Calculated properties

We ran r2SCAN+U on monoclinic ZnNi3(P2O7)2 (space group P2_1/c, no. 14) and found that its unit cell volume is 458.9 Å³ and its number of atoms in the cell is 44. We ran r2SCAN on tetragonal BaMg4Ge3 (space group P4/mmm, no. 123) and found that its unit cell volume (8 atoms) is 186.6 Å³ and its volume per atom is 23.32 Å³. When tetragonal ZrSb2 (space group P4/nmm, no. 129) is calculated with PET-OMAD-S (machine-learned potential), the unit cell volume (6 atoms) is 142.7 Å³ and the volume per atom is 23.78 Å³. We ran r2SCAN on BaGe7N10 (space group Pc) and found that its unit cell volume (Z = 2) is 500.4 Å³ and its volume per atom is 13.90 Å³. When tetragonal MoWO6 (space group P4/mmm, no. 123) is calculated with LDA, the unit cell volume is 107.6 Å³ and the number of formula units Z is 1. We ran r2SCAN on hexagonal CaZn5 (space group P6/mmm, no. 191) and found that its unit cell volume (6 atoms) is 102.1 Å³ and its volume per atom is 17.01 Å³. We ran LAK on rhombohedral ordered Mg0.5Cd0.5O (space group R-3m, no. 166) and found that its unit cell volume (hexagonal axes) is 138.0 Å³, its number of atoms in the cell is 12 and its volume per atom is 11.50 Å³. When YMn2AlGe (space group I4mm) is calculated with r2SCAN, the unit cell volume (Z = 2) is 184.2 Å³ and the volume per atom is 18.42 Å³.